DFT-PBEsol predicts that VCrIr3Co3 (P-6m2) has a unit cell volume of 96.65 Å³ and a number of formula units Z of 1.

DFT-PBEsol predicts that dilithium oxide (Fm-3m) has a unit cell volume of 96.42 Å³ and a number of formula units Z of 4.

r2SCAN+rVV10 gives ytterbium monoarsenide (Fm-3m) a unit cell volume (Z = 4) of 189.7 Å³.

DFT (r2SCAN) gives cesium fluoroborate (Pnma) a unit cell volume of 425.6 Å³ and a number of atoms in the cell of 24.

rVV10 predicts that BiSbSTe2 (Cm) has a unit cell volume of 639.6 Å³ and a number of atoms in the cell of 20.

DFT-PBE gives Sr2NbTiO6 (P4/mmm) a unit cell volume (Z = 1) of 128.6 Å³.

r2SCAN+rVV10 predicts that (NH4)2PO3F·H2O (P2_1/c) has a unit cell volume (72 atoms) of 631.4 Å³.

DFT (LDA) gives AgFeAs (P4/nmm) a unit cell volume (Z = 2) of 86.18 Å³.